## monoclinic Nd2IrCu (P21/m)
r2SCAN meta-GGA results
cell volume (Z = 2): 186.1 Å³
volume per atom: 23.26 Å³

## hexagonal Ba2NiTcO6 (P63mc)
r2SCAN+U results
unit cell volume: 271.0 Å³
number of formula units Z: 2

## tetragonal La2AgInSb4 (P-4m2)
PET-OMAD-S (machine-learned potential) results
remark: doubtful: it relaxed to a cell whose proportions differ from the given one's by over 8%
conventional cell volume: 208.9 Å³
number of formula units Z: 1

## W2Nb2Se7Te (P3m1)
PBE+D3(BJ) results
conventional cell volume (12 atoms): 250.7 Å³
volume per atom: 20.89 Å³

## trigonal Pb2SSe2Te (P3m1)
SCAN+rVV10 results
cell volume: 186.8 Å³
number of formula units Z: 1

## tetragonal MgSc3FeCo (I4/mmm)
PET-OMat-S (machine-learned potential) results
unit-cell volume: 431.9 Å³
number of atoms in the cell: 24

## orthorhombic La3Pb7 (Cmmm)
DFT (PBEsol) results
unit-cell volume (20 atoms): 590.3 Å³

## L21 Ru2TiSn
optB86b-vdW results
conventional cell volume (Z = 4): 244.6 Å³

## Gd2SiI2 (P-3m1)
r2SCAN meta-GGA results
cell volume: 173.1 Å³
number of formula units Z: 1

## Ti6Ta3Au4C6 (R3m)
r2SCAN meta-GGA results
volume of the conventional unit cell (hexagonal axes, 57 atoms): 755.8 Å³

## Na2SrCdSb2 (P-4m2)
DFT (PBEsol) results
unit cell volume (Z = 1): 189.0 Å³

## tetragonal RbCdCl2Br (P4/mmm)
HSE06 hybrid DFT results
conventional cell volume (Z = 1): 152.5 Å³